First-principles data

Within DFT-LDA, half-Heusler BiRhTi is found to have a stiffness matrix element C44 of 43.68 GPa, a VRH Poisson's ratio of 0.362, a v$_{L}$ (polycrystal) of 4.515 km s⁻¹, a transverse elastic wave velocity in the polycrystal of 2.101 km s⁻¹ and a Debye temperature Θ$_{D}$ from the average sound velocity of 262.2 K.
Within PET-OMat-S (machine-learned potential), K2BrI in P4/mmm is found to have a stiffness matrix element C44 of 4.30 GPa, a VRH Poisson's ratio of 0.267, a v$_{L}$ (polycrystal) of 2.677 km s⁻¹, a transverse elastic wave velocity in the polycrystal of 1.509 km s⁻¹ and a Debye temperature Θ$_{D}$ from the average sound velocity of 143.3 K.
Within MACE-MPA-0 (machine-learned potential), CdCsO$_{6}$P$_{3}$ in R3 is found to have a stiffness matrix element C44 of 17.94 GPa, a VRH Poisson's ratio of 0.336, a v$_{L}$ (polycrystal) of 3.647 km s⁻¹, a transverse elastic wave velocity in the polycrystal of 1.813 km s⁻¹ and a Debye temperature Θ$_{D}$ from the average sound velocity of 228.8 K.
B$_{2}$CoO$_{6}$Sn in R$\bar{3}$ was studied in PET-OMat-S (machine-learned potential), where its stiffness matrix element C44 equals 53.36 GPa, its VRH Poisson's ratio equals 0.281, its v$_{L}$ (polycrystal) equals 6.968 km s⁻¹, its transverse elastic wave velocity in the polycrystal equals 3.845 km s⁻¹ and its Debye temperature Θ$_{D}$ from the average sound velocity equals 592.8 K.
Hg$_{2}$InLiS$_{4}$ in I$\bar{4}$ was studied in MACE-MPA-0 (machine-learned potential), where its stiffness matrix element C44 equals 26.62 GPa, its frequency of the highest optical mode at Γ in the computed cell equals 354.6 cm-1, its VRH Poisson's ratio equals 0.319, its v$_{L}$ (polycrystal) equals 3.410 km s⁻¹, its transverse elastic wave velocity in the polycrystal equals 1.758 km s⁻¹ and its Debye temperature Θ$_{D}$ from the average sound velocity equals 200.2 K.
Ag$_{2}$AlLa$_{2}$Si in P3m1 was studied in PET-OMat-S (machine-learned potential), where its stiffness matrix element C44 equals 25.02 GPa, its VRH Poisson's ratio equals 0.339, its v$_{L}$ (polycrystal) equals 3.873 km s⁻¹, its transverse elastic wave velocity in the polycrystal equals 1.913 km s⁻¹ and its Debye temperature Θ$_{D}$ from the average sound velocity equals 219.4 K.
Within MACE-MPA-0 (machine-learned potential), Co$_{7}$Ni in P$\bar{6}$m2 is found to have a stiffness matrix element C44 of 81.42 GPa, a VRH Poisson's ratio of 0.296, a v$_{L}$ (polycrystal) of 6.135 km s⁻¹, a transverse elastic wave velocity in the polycrystal of 3.302 km s⁻¹ and a Debye temperature Θ$_{D}$ from the average sound velocity of 495.3 K.
Within PET-OMat-S (machine-learned potential), AuTi$_{2}$Zn in I4/mmm is found to have a stiffness matrix element C44 of 73.90 GPa, a VRH Poisson's ratio of 0.364, a v$_{L}$ (polycrystal) of 4.143 km s⁻¹, a transverse elastic wave velocity in the polycrystal of 1.914 km s⁻¹ and a Debye temperature Θ$_{D}$ from the average sound velocity of 252.6 K.